Simulation summary

r2SCAN+rVV10 run on a-Sb11Te69Se11S9 (remark: a learned potential made the glass; its conductivities tend to be high) finished: Cahill-Pohl minimum thermal conductivity at 300 K = 0.24 W/(m K), Cahill-Pohl minimum thermal conductivity at high temperature = 0.24 W/(m K), longitudinal speed of sound = 2.23 km/s, transverse speed of sound = 1.16 km/s
r2SCAN+rVV10 run on amorphous 52.6PbO–42.1BaO–5.3Bi2O3 (mol%) (remark: a learned potential made the glass) finished: Cahill-Pohl minimum thermal conductivity at 300 K = 0.33 W/(m K), Cahill-Pohl minimum thermal conductivity at high temperature = 0.34 W/(m K), longitudinal speed of sound = 2.38 km/s, transverse speed of sound = 1.28 km/s
r2SCAN+rVV10 run on amorphous 70.3ZnO–21.6WO3–8.1Ga2O3 (mol%) (remark: a learned potential made the glass) finished: Cahill-Pohl minimum thermal conductivity at 300 K = 0.78 W/(m K), Cahill-Pohl minimum thermal conductivity at high temperature = 0.84 W/(m K), longitudinal speed of sound = 4.09 km/s, transverse speed of sound = 2.13 km/s
r2SCAN+rVV10 run on amorphous 78.6In2O3–10.7SiO2–10.7SnO2 (mol%) (remark: a learned potential made the glass) finished: Cahill-Pohl minimum thermal conductivity at 300 K = 0.87 W/(m K), Cahill-Pohl minimum thermal conductivity at high temperature = 0.96 W/(m K), longitudinal speed of sound = 4.81 km/s, transverse speed of sound = 2.43 km/s
r2SCAN+rVV10 run on amorphous 43.5TiO2–38.8SiO2–17.6Nb2O5 (mol%) (remark: a learned potential made the glass) finished: Cahill-Pohl minimum thermal conductivity at 300 K = 0.99 W/(m K), Cahill-Pohl minimum thermal conductivity at high temperature = 1.1 W/(m K), longitudinal speed of sound = 5.39 km/s, transverse speed of sound = 3.00 km/s
r2SCAN+rVV10 run on amorphous 59Ta2O5–22Y2O3–19La2O3 (mol%) (remark: a learned potential made the glass) finished: Cahill-Pohl minimum thermal conductivity at 300 K = 0.80 W/(m K), Cahill-Pohl minimum thermal conductivity at high temperature = 0.87 W/(m K), longitudinal speed of sound = 4.40 km/s, transverse speed of sound = 2.31 km/s
r2SCAN+rVV10 run on amorphous 81.7TiO2–11.2Nb2O5–7.1Bi2O3 (mol%) (remark: a learned potential made the glass) finished: Cahill-Pohl minimum thermal conductivity at 300 K = 1.0 W/(m K), Cahill-Pohl minimum thermal conductivity at high temperature = 1.2 W/(m K), longitudinal speed of sound = 5.49 km/s, transverse speed of sound = 2.91 km/s
r2SCAN+rVV10 run on amorphous Zn49Sn29Al12Ga10 oxide (remark: a learned potential made the glass) finished: Cahill-Pohl minimum thermal conductivity at 300 K = 0.99 W/(m K), Cahill-Pohl minimum thermal conductivity at high temperature = 1.1 W/(m K), longitudinal speed of sound = 5.27 km/s, transverse speed of sound = 2.71 km/s
r2SCAN+rVV10 run on amorphous 83HfO2–12PbO–5SiO2 (mol%) (remark: a learned potential made the glass) finished: Cahill-Pohl minimum thermal conductivity at 300 K = 0.83 W/(m K), Cahill-Pohl minimum thermal conductivity at high temperature = 0.91 W/(m K), longitudinal speed of sound = 4.38 km/s, transverse speed of sound = 2.36 km/s
r2SCAN+rVV10 run on amorphous 50Al2O3–28Y2O3–13Sc2O3–9La2O3 (mol%) (remark: a learned potential made the glass) finished: Cahill-Pohl minimum thermal conductivity at 300 K = 1.1 W/(m K), Cahill-Pohl minimum thermal conductivity at high temperature = 1.3 W/(m K), longitudinal speed of sound = 6.22 km/s, transverse speed of sound = 3.30 km/s
r2SCAN+rVV10 run on amorphous 32.5In2O3–51.7SnO2–15.9SiO2 (mol%) (remark: a learned potential made the glass) finished: Cahill-Pohl minimum thermal conductivity at 300 K = 0.93 W/(m K), Cahill-Pohl minimum thermal conductivity at high temperature = 1.0 W/(m K), longitudinal speed of sound = 5.19 km/s, transverse speed of sound = 2.60 km/s
r2SCAN+rVV10 run on a-B54N46 (density 2.716 g/cm³) (remark: a learned potential made the glass) finished: Cahill-Pohl minimum thermal conductivity at 300 K = 1.9 W/(m K), Cahill-Pohl minimum thermal conductivity at high temperature = 4.0 W/(m K), longitudinal speed of sound = 12.6 km/s, transverse speed of sound = 7.60 km/s